| Formula | Symmetry | Functional | Result |
|---|---|---|---|
| lithium germanide Li9Ge4 | Cmcm | r²SCAN | free-carrier plasma energy without interband screening 3.82 eV; smallest principal value of unscreened ħω_p 3.31 eV; lowest bulk plasmon energy 13.42 eV; solar absorptance at zero transmittance 53 %; spectral width of the indefinite-permittivity range 0.00 eV |
| Ca-Cu-In compound CaCuIn | Pnma | r²SCAN | free-carrier plasma energy without interband screening 3.68 eV; smallest principal value of unscreened ħω_p 3.09 eV; lowest bulk plasmon energy 11.48 eV; Q_LSP (−ε′/ε″) at 633 nm 0.36; solar absorptance at zero transmittance 37 %; T_vis of a 10 nm film 24 % |
| ordered Mg1.5Zn0.5Ga | Ibam | r²SCAN | free-carrier plasma energy without interband screening 6.05 eV; smallest principal value of unscreened ħω_p 4.42 eV; lowest bulk plasmon energy 12.81 eV; solar absorptance at zero transmittance 30 %; T_vis of a 10 nm film 7 %; spectral width of the indefinite-permittivity range 0.00 eV |
| La-Rh-In compound LaRh2In2 | P4/nmm | r²SCAN | free-carrier plasma energy without interband screening 3.64 eV; smallest principal value of unscreened ħω_p 2.82 eV; lowest bulk plasmon energy 11.30 eV; Q_LSP (−ε′/ε″) at 633 nm 0.13; solar absorptance at zero transmittance 40 %; T_vis of a 10 nm film 25 % |
| Ca-Pd-Zn-Al compound CaPdZnAl | R3m | r²SCAN | free-carrier plasma energy without interband screening 5.99 eV; smallest principal value of unscreened ħω_p 3.46 eV; lowest bulk plasmon energy 3.26 eV; spectral width of the transmission window above the plasmon 0.00 eV; Q_LSP (−ε′/ε″) at 633 nm 1.4; solar absorptance at zero transmittance 32 % |
| Pd-Ag-Al compound Pd2Ag5Al | Pbam | r²SCAN | free-carrier plasma energy without interband screening 5.33 eV; smallest principal value of unscreened ħω_p 4.72 eV; Q_LSP (−ε′/ε″) at 633 nm 1.7; solar absorptance at zero transmittance 25 %; T_vis of a 10 nm film 45 %; spectral width of the indefinite-permittivity range 0.00 eV |
| La-Sc-Cu compound LaScCu2 | R-3m | r²SCAN | free-carrier plasma energy without interband screening 2.69 eV; lowest bulk plasmon energy 11.83 eV; Q_LSP (−ε′/ε″) at 633 nm 0.31; solar absorptance at zero transmittance 43 %; T_vis of a 10 nm film 30 %; spectral width of the indefinite-permittivity range 0.00 eV |
| La8Sb3AsTe4 | R-3m | r2SCAN+rVV10 | free-carrier plasma energy without interband screening 3.42 eV; smallest principal value of unscreened ħω_p 3.30 eV; lowest bulk plasmon energy 1.27 eV; spectral width of the transmission window above the plasmon 0.25 eV; solar absorptance at zero transmittance 62 %; T_vis of a 10 nm film 52 % |
| calcium lanthanum nitride CaLaN | P4/nmm | r2SCAN+rVV10 | free-carrier plasma energy without interband screening 3.06 eV; smallest principal value of unscreened ħω_p 1.42 eV; lowest bulk plasmon energy 10.88 eV; Q_LSP (−ε′/ε″) at 633 nm 0.35; solar absorptance at zero transmittance 56 %; T_vis of a 10 nm film 65 % |
| yttrium gallium germanide Y2Ga2Ge | C2/m | r²SCAN | free-carrier plasma energy without interband screening 3.01 eV; smallest principal value of unscreened ħω_p 2.66 eV; lowest bulk plasmon energy 14.41 eV; solar absorptance at zero transmittance 48 %; T_vis of a 10 nm film 26 %; spectral width of the indefinite-permittivity range 0.00 eV |
| iridium platinum boride IrPt2B2 | C2/m | r²SCAN | free-carrier plasma energy without interband screening 4.64 eV; smallest principal value of unscreened ħω_p 3.85 eV; solar absorptance at zero transmittance 44 %; T_vis of a 10 nm film 25 %; spectral width of the indefinite-permittivity range 0.00 eV; average interband ε₂ between 800 and 2500 nm 31 |
| Sr-Ga-Sn compound Sr2GaSn2 | C2/m | r²SCAN | free-carrier plasma energy without interband screening 1.68 eV; smallest principal value of unscreened ħω_p 1.37 eV; lowest bulk plasmon energy 11.74 eV; solar absorptance at zero transmittance 50 %; T_vis of a 10 nm film 21 %; spectral width of the indefinite-permittivity range 0.00 eV |
| LaYGeSe | R3m | r2SCAN+rVV10 | free-carrier plasma energy without interband screening 1.65 eV; smallest principal value of unscreened ħω_p 1.49 eV; lowest bulk plasmon energy 14.55 eV; solar absorptance at zero transmittance 63 %; T_vis of a 10 nm film 46 %; spectral width of the indefinite-permittivity range 0.00 eV |
| Y-Mg-Cu compound Y2MgCu2 | Immm | r²SCAN | free-carrier plasma energy without interband screening 4.41 eV; smallest principal value of unscreened ħω_p 3.14 eV; lowest bulk plasmon energy 12.18 eV; Q_LSP (−ε′/ε″) at 633 nm 0.76; solar absorptance at zero transmittance 35 %; T_vis of a 10 nm film 37 % |
| cobalt beryllium germanide Co3Be2Ge | P-3m1 | r²SCAN | free-carrier plasma energy without interband screening 5.10 eV; smallest principal value of unscreened ħω_p 5.01 eV; lowest bulk plasmon energy 22.61 eV; Q_LSP (−ε′/ε″) at 633 nm 0.11; solar absorptance at zero transmittance 44 %; T_vis of a 10 nm film 27 % |
| Zr8C2N3 | C2/m | r²SCAN | free-carrier plasma energy without interband screening 2.80 eV; smallest principal value of unscreened ħω_p 2.60 eV; lowest bulk plasmon energy 17.05 eV; solar absorptance at zero transmittance 49 %; T_vis of a 10 nm film 34 %; spectral width of the indefinite-permittivity range 0.00 eV |
| Rh3CuB2 | Ibam | r²SCAN | free-carrier plasma energy without interband screening 4.52 eV; smallest principal value of unscreened ħω_p 3.98 eV; lowest bulk plasmon energy 18.28 eV; Q_LSP (−ε′/ε″) at 633 nm 0.18; solar absorptance at zero transmittance 41 %; T_vis of a 10 nm film 28 % |
| CuAl2-type Fe2B | - | r²SCAN | free-carrier plasma energy without interband screening 4.42 eV; solar absorptance at zero transmittance 41 %; T_vis of a 10 nm film 21 %; average interband ε₂ between 800 and 2500 nm 39 |
| Au-Sn compound AuSn | Fm-3m | r²SCAN | free-carrier plasma energy without interband screening 10.27 eV; lowest bulk plasmon energy 10.37 eV; Q_LSP (−ε′/ε″) at 633 nm 0.92; solar absorptance at zero transmittance 14 %; T_vis of a 10 nm film 14 %; average interband ε₂ between 800 and 2500 nm 16 |
| La-Fe-Al compound LaFeAl9 | P6_3/mmc | r²SCAN | free-carrier plasma energy without interband screening 3.62 eV; lowest bulk plasmon energy 15.01 eV; Q_LSP (−ε′/ε″) at 633 nm 0.20; solar absorptance at zero transmittance 33 %; T_vis of a 10 nm film 13 %; spectral width of the indefinite-permittivity range 0.00 eV |
| titanium palladium telluride TiPd9Te2 | P4/mmm | r²SCAN | free-carrier plasma energy without interband screening 3.14 eV; smallest principal value of unscreened ħω_p 2.44 eV; Q_LSP (−ε′/ε″) at 633 nm 0.10; solar absorptance at zero transmittance 40 %; T_vis of a 10 nm film 19 %; spectral width of the indefinite-permittivity range 0.00 eV |
| Nb-Mo compound Nb5Mo | Cmmm | r²SCAN | free-carrier plasma energy without interband screening 7.34 eV; smallest principal value of unscreened ħω_p 6.92 eV; lowest bulk plasmon energy 10.83 eV; Q_LSP (−ε′/ε″) at 633 nm 0.12; solar absorptance at zero transmittance 31 %; T_vis of a 10 nm film 18 % |
| lanthanum nickel silicide LaNi2Si | P6_3/mmc | r²SCAN | free-carrier plasma energy without interband screening 4.73 eV; smallest principal value of unscreened ħω_p 2.77 eV; lowest bulk plasmon energy 12.79 eV; Q_LSP (−ε′/ε″) at 633 nm 0.25; solar absorptance at zero transmittance 42 %; T_vis of a 10 nm film 34 % |
| Sn3Sb2As | I4/mmm | r2SCAN+rVV10 | free-carrier plasma energy without interband screening 7.74 eV; smallest principal value of unscreened ħω_p 7.68 eV; lowest bulk plasmon energy 15.14 eV; Q_LSP (−ε′/ε″) at 633 nm 1.1; solar absorptance at zero transmittance 19 %; T_vis of a 10 nm film 12 % |